According to r²SCAN, Ca₃La₃Au₄ (space group Amm2, orthorhombic) has a calculated band gap of 0.00 eV.
According to PET-OMat-S (machine-learned potential), Au₈Sn (space group I4/mmm, tetragonal) has a lowest zone-center optical phonon frequency (negative if imaginary) of 34.75 cm^-1.
According to HSE06, SiAsCl (space group R3m, rhombohedral) has a calculated lowest direct bandgap of 3.23 eV and a calculated band gap including spin-orbit coupling of 2.59 eV.
At the r²SCAN level, BeSO4 (space group I-4) (at 300 K) shows a lattice thermal conductivity κ_L in the a direction of 18 W/(m·K), a b-axis lattice thermal conductivity of 18 W/(m·K) and a lattice thermal conductivity along [001] of 14 W/(m·K).